DFT results

At the r²SCAN+rVV10 level, ScGa2CrSe6 (#8) shows a unit cell volume of 946.8 Å³ and a number of formula units Z of 4.
According to DFT-LDA, fcc cobalt has a cell volume V (4 atoms) of 40.13 Å³.
According to OFR2, NiPd3Si8 (#221) has a volume of the conventional unit cell (12 atoms) of 182.3 Å³ and a volume per atom of 15.20 Å³.
At the DFT-LDA level, Y2ScInN4 (#166) shows a cell volume (hexagonal axes) of 305.5 Å³ and a number of formula units Z of 3.